ScPd5Pt6 [Immm] by DFT-r2SCAN → K0 216 GPa